Computed values

r²SCAN run on LaGa2Sn (P4/mmm) finished: n(Ga 4p) per atom summed over filled states = 1.8, occupied Ga 4p band center relative to the Fermi level = -2.75 eV, n(Sn 5s) per atom summed over filled states = 1.3, occupied Sn 5s band center relative to the Fermi level = -7.04 eV, n(Sn 5p) per atom summed over filled states = 2.4, occupied Sn 5p band center relative to the Fermi level = -2.65 eV
r²SCAN run on Zr2V3Si4 (P21/c) finished: n(Zr 4d) per atom summed over filled states = 3.3, occupied Zr 4d band center relative to the Fermi level = -2.80 eV, n(V 3d) per atom summed over filled states = 4.1, occupied V 3d band center relative to the Fermi level = -2.07 eV, n(Si 3p) per atom summed over filled states = 3.0, occupied Si 3p band center relative to the Fermi level = -3.76 eV
r²SCAN run on AgCrO4 (P21/c) finished: n(Ag 4d) per atom summed over filled states = 9.7, VBM-referenced center of mass of the occupied Ag 4d partial DOS = -1.63 eV, n(Cr 3d) per atom summed over filled states = 3.9, VBM-referenced center of mass of the occupied Cr 3d partial DOS = -4.45 eV, n(O 2p) per atom summed over filled states = 4.6, VBM-referenced center of mass of the occupied O 2p partial DOS = -3.64 eV
r2SCAN+rVV10 run on P2O3 (P21) finished: n(P 3p) per atom summed over filled states = 1.7, VBM-referenced center of mass of the occupied P 3p partial DOS = -5.14 eV, n(O 2p) per atom summed over filled states = 4.6, VBM-referenced center of mass of the occupied O 2p partial DOS = -5.62 eV
r2SCAN+rVV10 run on CsZnPuSe3 (Cmcm) finished: n(Cs 5p) per atom summed over filled states = 6.0, VBM-referenced center of mass of the occupied Cs 5p partial DOS = -8.91 eV, n(Zn 3d) per atom summed over filled states = 10, VBM-referenced center of mass of the occupied Zn 3d partial DOS = -7.41 eV, n(Pu 6d) per atom summed over filled states = 2.1, n(Pu 5f) per atom summed over filled states = 5.4
r²SCAN run on Rh6In5Al (Cmmm) finished: n(Rh 4d) per atom summed over filled states = 8.5, occupied Rh 4d band center relative to the Fermi level = -2.76 eV, n(In 5s) per atom summed over filled states = 0.9, occupied In 5s band center relative to the Fermi level = -7.25 eV, n(In 5p) per atom summed over filled states = 2.0, occupied In 5p band center relative to the Fermi level = -4.42 eV
r2SCAN+U run on CrTaO4 (Cmmm) finished: n(Cr 3d) per atom summed over filled states = 4.0, VBM-referenced center of mass of the occupied Cr 3d partial DOS = -2.52 eV, n(Ta 5d) per atom summed over filled states = 2.3, VBM-referenced center of mass of the occupied Ta 5d partial DOS = -5.30 eV, n(O 2p) per atom summed over filled states = 4.9, VBM-referenced center of mass of the occupied O 2p partial DOS = -3.91 eV
r²SCAN run on La2Pd4Ga3 (Cmce) finished: n(La 5d) per atom summed over filled states = 2.1, occupied La 5d band center relative to the Fermi level = -2.69 eV, n(La 4f) per atom summed over filled states = 0.2, occupied La 4f band center relative to the Fermi level = -2.19 eV, n(Pd 4d) per atom summed over filled states = 9.2, occupied Pd 4d band center relative to the Fermi level = -3.47 eV
r2SCAN+rVV10 run on ScTeSe (Cmcm) finished: n(Sc 3d) per atom summed over filled states = 1.7, n(Te 5s) per atom summed over filled states = 1.8, occupied Te 5s band center relative to the Fermi level = -11.45 eV, n(Te 5p) per atom summed over filled states = 4.3, occupied Te 5p band center relative to the Fermi level = -3.05 eV, n(Se 4p) per atom summed over filled states = 4.8
r2SCAN+U+rVV10 run on Na4NiI6F (Cm) finished: n(Ni 3d) per atom summed over filled states = 8.4, VBM-referenced center of mass of the occupied Ni 3d partial DOS = -3.70 eV, n(I 5p) per atom summed over filled states = 5.5, VBM-referenced center of mass of the occupied I 5p partial DOS = -1.49 eV, n(F 2p) per atom summed over filled states = 5.8, VBM-referenced center of mass of the occupied F 2p partial DOS = -3.38 eV
r²SCAN run on La4AgIn3 (P4/mmm) finished: n(In 5s) per atom summed over filled states = 1.2, occupied In 5s band center relative to the Fermi level = -5.28 eV, n(In 5p) per atom summed over filled states = 2.0, occupied In 5p band center relative to the Fermi level = -1.40 eV
r²SCAN run on Sc2Ir2Ga (Immm) finished: n(Sc 3d) per atom summed over filled states = 1.7, occupied Sc 3d band center relative to the Fermi level = -2.64 eV, n(Ir 5d) per atom summed over filled states = 8.1, occupied Ir 5d band center relative to the Fermi level = -2.98 eV, n(Ga 4s) per atom summed over filled states = 1.3, occupied Ga 4s band center relative to the Fermi level = -7.34 eV
r²SCAN run on Sr3Au2In (P4/mmm) finished: n(Au 5d) per atom summed over filled states = 9.9, occupied Au 5d band center relative to the Fermi level = -4.50 eV, n(In 5s) per atom summed over filled states = 1.6, occupied In 5s band center relative to the Fermi level = -5.03 eV, n(In 5p) per atom summed over filled states = 2.8, occupied In 5p band center relative to the Fermi level = -1.07 eV
r²SCAN run on Ce3AlCrS7 (P63) finished: n(S 3p) per atom summed over filled states = 4.7, occupied S 3p band center relative to the Fermi level = -3.94 eV
r2SCAN+rVV10 run on Ca4AuBiO (I4mm) finished: n(Au 5d) per atom summed over filled states = 9.9, occupied Au 5d band center relative to the Fermi level = -4.84 eV, n(Bi 6s) per atom summed over filled states = 1.8, occupied Bi 6s band center relative to the Fermi level = -10.94 eV, n(Bi 6p) per atom summed over filled states = 4.9, occupied Bi 6p band center relative to the Fermi level = -2.34 eV
r²SCAN run on CsRb2ZnF6 (P21/c) finished: n(Cs 5p) per atom summed over filled states = 5.9, occupied Cs 5p band center relative to the Fermi level = -5.51 eV, n(Rb 4p) per atom summed over filled states = 6.0, occupied Rb 4p band center relative to the Fermi level = -7.94 eV, n(Zn 3d) per atom summed over filled states = 9.7, occupied Zn 3d band center relative to the Fermi level = -4.53 eV
r²SCAN run on CuMn4GaSe8 (F-43m) finished: n(Cu 3d) per atom summed over filled states = 9.6, occupied Cu 3d band center relative to the Fermi level = -2.52 eV, n(Mn 3d) per atom summed over filled states = 5.3, occupied Mn 3d band center relative to the Fermi level = -3.56 eV, n(Ga 4s) per atom summed over filled states = 1.1, occupied Ga 4s band center relative to the Fermi level = -8.05 eV
r²SCAN run on Hf3Pt4 (R-3) finished: n(Hf 5d) per atom summed over filled states = 2.9, occupied Hf 5d band center relative to the Fermi level = -3.36 eV, n(Pt 5d) per atom summed over filled states = 8.9, occupied Pt 5d band center relative to the Fermi level = -4.00 eV
r²SCAN run on Fe4Ni15Si (P4/mmm) finished: n(Fe 3d) per atom summed over filled states = 6.6, occupied Fe 3d band center relative to the Fermi level = -3.85 eV, n(Ni 3d) per atom summed over filled states = 8.8, occupied Ni 3d band center relative to the Fermi level = -2.47 eV, n(Si 3p) per atom summed over filled states = 3.1, occupied Si 3p band center relative to the Fermi level = -5.16 eV
r²SCAN run on Y2PtGe2 (C2/m) finished: n(Y 4d) per atom summed over filled states = 2.1, occupied Y 4d band center relative to the Fermi level = -2.67 eV, n(Pt 5d) per atom summed over filled states = 8.9, occupied Pt 5d band center relative to the Fermi level = -3.98 eV, n(Ge 4s) per atom summed over filled states = 1.4, occupied Ge 4s band center relative to the Fermi level = -9.15 eV
r²SCAN run on K2RuCl2F4 (C2/m) finished: n(F 2p) per atom summed over filled states = 5.6, VBM-referenced center of mass of the occupied F 2p partial DOS = -4.55 eV
r²SCAN run on ZrTi4Cu (P4/mmm) finished: n(Zr 4d) per atom summed over filled states = 3.3, occupied Zr 4d band center relative to the Fermi level = -1.43 eV, n(Ti 3d) per atom summed over filled states = 2.9, occupied Ti 3d band center relative to the Fermi level = -1.32 eV, n(Cu 3d) per atom summed over filled states = 9.7, occupied Cu 3d band center relative to the Fermi level = -3.58 eV
r²SCAN run on Ca2Ni15Zn2 (R-3m) finished: n(Ni 3d) per atom summed over filled states = 8.9, occupied Ni 3d band center relative to the Fermi level = -2.00 eV, n(Zn 3d) per atom summed over filled states = 10, occupied Zn 3d band center relative to the Fermi level = -7.56 eV
r2SCAN+rVV10 run on LiTlSnS2 (C2/m) finished: n(Tl 6s) per atom summed over filled states = 1.9, VBM-referenced center of mass of the occupied Tl 6s partial DOS = -5.15 eV, n(Tl 6p) per atom summed over filled states = 1.0, n(Sn 5s) per atom summed over filled states = 1.6, VBM-referenced center of mass of the occupied Sn 5s partial DOS = -6.42 eV, n(Sn 5p) per atom summed over filled states = 2.0